Computed values

Pd₁₀MoTa in C2/m, No. 12 was studied in mBEEF (remark: doubtful: it includes the strain energy of another functional's geometry), where its ΔEf equals -0.26 eV per atom.
An interstitial C atom (Cᵢ) in amorphous InGaZnO (atomic ratio In:Ga:Zn:O = 14.3:14.3:14.3:57.1) (site-averaged) was studied in HSE06 hybrid DFT (remark: this method failed its lab check; a learned potential made the glass; only 1 of 6 sites gave a value; it probably ionises further), where its (3+/2+) CTL above the VBM equals 2.65 eV and its (3+/2+) CTL below the CBM equals 0.13 eV.
Within r2SCAN meta-GGA, GaIn₅Ca₆ in Cmmm, No. 65 is found to have a nearest-neighbour Ca–Ga distance of 3.23 Å and a nearest-neighbour Ca–In distance of 3.26 Å.
pyrochlore yttrium dititanate in Fd3̄m, No. 227 was studied in r2SCAN meta-GGA (remark: without LO-TO splitting), where its highest optical phonon frequency at Γ equals 785 cm^-1.
ScY₂Sb₃ in C2/m, No. 12 was studied in r²SCAN+rVV10, where its mean energy of the filled antimony 5p states measured from the Fermi level equals -2.34 eV.
Within r²SCAN+DMFT at 600 K with a fixed double counting, paramagnetic, Ga₁₁Fe₄Mn₉ in Cmmm, No. 65 is found to have a DMFT bandgap Eg in the PM phase of 0.0 eV, a largest instantaneous local magnetic moment along one axis from DMFT of 3.81 μB and a DMFT persistent local moment of 3.69 μB.
Within r²SCAN + spin-orbit coupling, p-type conduction in thulium(III) sulfide in R3̄c, No. 167 is found to have a maximum PF/τ at 300 K with a Seebeck coefficient of at least 100 μV/K in magnitude of 7.1 ×10¹⁰ W/(m K² s).
Within TPSSh, a substitutional W impurity at the Nb site (W_Nb) in NbSe₂Cl₂ in P1̄, No. 2 (on 1 of 6 sublattice sites) is found to have a calculated widest band gap in the vicinity of the Fermi level of 0.659 eV, a calculated gap between the highest occupied and lowest unoccupied levels of 0.653 eV, a net μ_spin per cell of 1 μB and a maximum atom-resolved spin moment of 0.204 μB.
An interstitial Cl atom (Clᵢ) in amorphous SrTiO (atomic ratio Sr:Ti:O = 20:20:60) was studied in HSE06 hybrid DFT (remark: this method failed its lab check; a learned potential made the glass), where its site-to-site spread (1σ) of the (+1/0) transition level above the valence band maximum equals 0.15 eV, its site-to-site spread (1σ) of the (0/-1) transition level above the valence band maximum equals 0.14 eV and its site-to-site spread (1σ) of the (+1/-1) transition level above the valence band maximum equals 0.06 eV.
Within r2SCAN meta-GGA, the (112̄0) CrSr₃S₅ surface in P6₃/mcm, No. 193 is found to have a γ_surf of 0.64 J m-2.
Within HSE06 hybrid DFT, Tl2Ge6S7 in Cm is found to have a calculated energy gap of 0.36 eV.
Within r2SCAN meta-GGA, ZnFeMn₂ in P4mm, No. 99 is found to have an interband imaginary permittivity ε″ at 3 eV of 12 and an interband imaginary permittivity ε″ at 5 eV of 7.5.
PbBa₂F₈ in Cm, No. 8 was studied in r2SCAN meta-GGA, where its ratio of bulk to shear moduli (K/G) equals 2.06, its compressional wave velocity equals 3.57 km s⁻¹, its transverse speed of sound equals 1.94 km s⁻¹, its average acoustic velocity equals 2.16 km s⁻¹, its Debye temperature θD equals 258 K and its minimum lattice thermal conductivity equals 0.66 W/m·K.
Within SevenNet-0 (machine-learned potential), CrCu2ZnN in P4/mmm is found to have an elastic stiffness coefficient c44 of 28.09 GPa, a Voigt-Reuss-Hill Poisson ratio ν_VRH of 0.406, a longitudinal acoustic velocity (polycrystalline average) of 5.079 km s⁻¹, a polycrystalline transverse sound velocity of 2.018 km s⁻¹ and an elastic Debye temperature θD of 299.4 K.
Within PET-MAD-S 1.6 (machine-learned potential), CdK₂SiTe₄ in I4̄2m, No. 121 (under +2.4% shear between [110] and [001]) is found to have an energy relative to the unstrained structure of 0.521 meV/atom and a shear component of the stress tensor of 0.221 GPa.
Within r²SCAN+rVV10, amorphous BSiAlOx (B:Si:Al = 70:16:14) (remark: a learned potential made the glass; the cells have voids) is found to have an isochoric specific heat capacity from harmonic phonons at 100 K of 0.324 J/(g K), an isochoric specific heat capacity from harmonic phonons at 150 K of 0.477 J/(g K), an isochoric specific heat capacity from harmonic phonons at 200 K of 0.614 J/(g K), an isochoric specific heat capacity from harmonic phonons at 250 K of 0.736 J/(g K), an isochoric specific heat capacity from harmonic phonons at 300 K of 0.843 J/(g K) and an isochoric specific heat capacity from harmonic phonons at 400 K of 1.01 J/(g K).